Calculated properties

Crystal & Space group & Functional & Remark & Result \\
\hline
LaBeSi$_{3}$ & I4mm, #107 & r2SCAN & - & unit cell volume (10 atoms) 175.0 Å³ \\
NaSr$_{3}$SbO$_{6}$ & C2, #5 & r2SCAN & - & unit cell volume (Z = 2) 369.2 Å³; volume per atom 16.78 Å³ \\
rhombohedral bismuth telluride & - & r2SCAN+D4 & - & unit cell volume (hexagonal axes, Z = 3) 529.0 Å³ \\
In$_{4}$GaP$_{4}$As & I$\bar{4}$m2, #119 & r2SCAN & - & unit cell volume 501.8 Å³; number of formula units Z 2; volume per atom 25.09 Å³ \\
Ag$_{2}$GaBTeSe$_{3}$ & P1, #1 & PBEsol+D3 & - & unit cell volume 176.9 Å³; number of formula units Z 1; volume per atom 22.11 Å³ \\
HfAlS & P4/nmm & rev-vdW-DF2 & - & unit cell volume 106.9 Å³; number of atoms in the cell 6; volume per atom 17.82 Å³ \\
VRuCoPt & Pmmm, #47 & HISS & - & unit cell volume 50.19 Å³; number of formula units Z 1 \\
Nb6PdAu & Pm-3 & LDA & - & unit cell volume 134.2 Å³; number of formula units Z 1 \\
NiAl$_{2}$ & P$\bar{3}$m1, #164 & PET-OMat-S (machine-learned potential) & - & unit cell volume 41.42 Å³; number of atoms in the cell 3 \\
Y2Fe2Ga & Immm & HSE06 & doubtful & unit cell volume 211.8 Å³; number of atoms in the cell 10 \\
Cs3RbH4Se4 & P1 & MACE-MPA-0 (machine-learned potential) & doubtful: it relaxed to a cell whose proportions differ from the given one's by over 8% & unit cell volume 386.4 Å³; number of atoms in the cell 12; volume per atom 32.20 Å³ \\
molybdenum digermanide (MoGe$_{2}$) & P6$_{2}$22, #180 & r2SCAN & - & unit cell volume 135.3 Å³; number of formula units Z 3 \\